IrPd<sub>5</sub> in Cmmm
functional: r2SCAN+SOC
magnetic hardness parameter √(K/(μ₀M_s²)): 6.38
BH_max limit: 12 kJ/m³
total spin magnetisation (μ₀M_spin): 0.24 T